{"compound": "Rh7Ag", "space_group": "Fm-3m", "method": "GFN1-xTB (tight binding)", "unit cell volume (Z = 4) [Å³]": 474.3}
{"compound": "Mg2SiSe4", "space_group": "I-42m", "method": "r²SCAN+SOC", "unit cell volume [Å³]": 378.9, "number of atoms in the cell": 14}